{"compound": "yttrium arsenate", "space_group": "No. 14", "method": "r2SCAN meta-GGA", "unit cell volume [Å³]": 296.9, "number of formula units Z": 4}